1. C4H6Cl10Ge4 (space group P-1): HSE06+D3 calculated minimum vertical band gap 5.394 eV, hole effective mass (harmonic mean over directions) 1.964 m₀
2. Y$_8$SnGe$_3$Te$_4$ (space group R$\bar{3}$m), Mössbauer hyperfine parameters of 119Sn: r2SCAN+rVV10 chemical isomer shift of tin relative to SnO$_2$ or CaSnO$_3$ 1.92 mm/s, Sn quadrupole splitting -0.01 mm/s, EFG tensor eigenvalue V$_{zz}$ for Sn 0.133 ×10²¹ V/m², η of the EFG at Sn 0.00
3. BaSb$_2$F$_8$ (space group C2/m), (11$\bar{1}$) surface, top layer F, then 2 F: r2SCAN+rVV10 E$_{surf}$ 0.2 J m⁻²
4. PaWO$_4$ (space group I$\bar{4}$m2): r2SCAN+U effective mass of holes in the a–b plane 2.2 m₀, effective hole mass along the crystallographic c axis 38 m₀